{"compound": "WAu3Ni", "space_group": "C2/c", "method": "GGA-PBEsol", "conventional cell volume [Å³]": 307.4, "number of atoms in the cell": 20}
{"compound": "Pb3 Se4 Zn1", "space_group": "#166", "method": "GGA-PBE", "conventional cell volume (hexagonal axes) [Å³]": 651.6, "number of atoms in the cell": 24, "volume per atom [Å³]": 27.15}
{"compound": "B8 Ir8 Lu1 Y1", "space_group": "#115", "method": "r²SCAN", "conventional cell volume [Å³]": 213.7, "number of atoms in the cell": 18, "volume per atom [Å³]": 11.87}
{"compound": "In1 Pd5 Sb1", "space_group": "#123", "method": "GGA-PBE", "conventional cell volume (7 atoms) [Å³]": 124.3}
{"compound": "pyrite-type zinc diselenide", "method": "r²SCAN", "conventional cell volume (Z = 4) [Å³]": 251.0, "volume per atom [Å³]": 20.91}
{"compound": "C1 N2 Ta2 W1", "space_group": "#6", "method": "PET-OMat-S (machine-learned potential)", "conventional cell volume [Å³]": 65.10, "number of formula units Z": 1}
{"compound": "C20H8S2", "space_group": "#14", "method": "r²SCAN+D3(BJ)", "conventional cell volume [Å³]": 629.6, "number of atoms in the cell": 60}
{"compound": "Co4 Pd1 Sc5", "space_group": "#123", "method": "GGA-PBEsol", "conventional cell volume [Å³]": 150.8, "number of formula units Z": 1}